Simulation summary

Q: What does r2SCAN shifted to the HSE06 gap give for triclinic Na2Ba(SeO3)2 (P-1)?
A: The principal index of refraction at λ = 589 nm with vibration direction 18° from c is 1.65, the refractive index at 589 nm for light polarized at 53° to a is 1.78 and the RI at 589 nm (vibration direction 23° from b) is 1.80.

Task: estimate the r2SCAN+rVV10 shifted to the HSE06 gap result for tetragonal FrGdS4 (P4/nbm).
Answer: ordinary-ray index of refraction at a wavelength of 589 nm 2.59 and n_c(589 nm) 2.26

Task: estimate the r2SCAN+rVV10 shifted to the HSE06 gap result for monoclinic Mg3Ga2Cl8 (C2/m).
Answer: real part of the refractive index for E ∥ b at 589 nm 1.84, n_c(589 nm) 1.84 and n(589 nm) for E ⊥ bc 1.87

Task: estimate the r2SCAN shifted to the HSE06 gap result for monoclinic CsNdCr2O8 (P2/c).
Answer: principal index of refraction at λ = 589 nm with vibration direction 31° from c 1.93, refractive index at 589 nm for light polarized at 24° to a 2.07 and real part of the refractive index for E ∥ b at 589 nm 2.08

Task: estimate the r2SCAN+rVV10 shifted to the HSE06 gap result for tetragonal K4OIBr (I4mm).
Answer: ordinary-ray index of refraction at a wavelength of 589 nm 1.70 and n_c(589 nm) 1.71

Task: estimate the r2SCAN shifted to the HSE06 gap result for hexagonal RbCr3Se3 (P63/m).
Answer: ordinary-ray index of refraction at a wavelength of 589 nm 2.69 and n_c(589 nm) 2.20

Q: What does r2SCAN+rVV10 shifted to the HSE06 gap give for monoclinic ErI2Br (C2/m)?
A: The principal index of refraction at λ = 589 nm with vibration direction 42° from c is 2.04, the real part of the refractive index for E ∥ b at 589 nm is 2.07 and the refractive index at 589 nm for light polarized at 23° to a is 2.13.

Task: estimate the r2SCAN+rVV10 shifted to the HSE06 gap result for orthorhombic Cs2NaGdSb2 (Ibam).
Answer: refractive index for 589 nm light polarised parallel to the a-axis 3.14, real part of the refractive index for E ∥ b at 589 nm 3.09 and n_c(589 nm) 3.94

Q: What does r2SCAN+U+rVV10 shifted to the HSE06 gap give for monoclinic UVCl6 (C2/m)?
A: The real part of the refractive index for E ∥ b at 589 nm is 1.87, the principal index of refraction at λ = 589 nm with vibration direction 35° from c is 1.95 and the refractive index at 589 nm for light polarized at 53° to a is 2.40.

Task: estimate the r2SCAN+rVV10 shifted to the HSE06 gap result for Na2SrZnSb2 (Pmc21).
Answer: refractive index for 589 nm light polarised parallel to the a-axis 4.43, real part of the refractive index for E ∥ b at 589 nm 3.89 and n_c(589 nm) 3.99

Q: What does r2SCAN+U shifted to the HSE06 gap give for CrOF (P21/m)?
A: The refractive index at 589 nm for light polarized at 25° to a is 1.88, the principal index of refraction at λ = 589 nm with vibration direction 19° from c is 1.90 and the real part of the refractive index for E ∥ b at 589 nm is 1.92.

Task: estimate the r2SCAN shifted to the HSE06 gap result for monoclinic RbCoVSe3 (P21/m).
Answer: principal index of refraction at λ = 589 nm with vibration direction 5° from c 3.88, real part of the refractive index for E ∥ b at 589 nm 2.72 and refractive index (589 nm, nearly ⊥ bc plane) 2.52